formula; symmetry; functional; result
tetragonal CsPb2Br5; -; r²SCAN+rVV10; "volume of the unit cell 1071 Å³; number of atoms in the cell 32; volume per atom 33.46 Å³"
RbSr2AsI2; P-3m1, trigonal; r2SCAN meta-GGA; "volume of the unit cell 238.6 Å³; number of formula units Z 1; volume per atom 39.77 Å³"
elpasolite Cs2NaLaF6; -; r2SCAN meta-GGA; "volume of the unit cell 791.6 Å³; number of atoms in the cell 40"
V2Se9; C2/c, monoclinic; r²SCAN+rVV10; "volume of the unit cell 1083 Å³; number of atoms in the cell 44"